{"compound": "Rb2GaAlO4", "space_group": "I-4", "method": "TM", "volume of the unit cell [Å³]": 252.6, "number of formula units Z": 2, "volume per atom [Å³]": 15.79}